First-principles data

Meep, on r2SCAN with the gap of HSE06 predicts that CdZn3Mn4S8 in P1 has a wire-grid extinction ratio at 193 nm of 39.8 dB and a wire-grid transmittance at 193 nm of 26 %.